Calculated properties

InScCs2Br6 (No. 225) / PET-MAD-S 1.6 (machine-learned potential) / unit-cell volume (40 atoms) 1518 Å³
VWTaRu (F-43m) / OFR2 / unit-cell volume 239.0 Å³ / number of atoms in the cell 16 / volume per atom 14.94 Å³
Li2O (Pnma) / hybrid DFT (HSE06) / unit-cell volume (Z = 4) 90.51 Å³
hcp aluminum / EAM (force field) / unit-cell volume (2 atoms) 34.11 Å³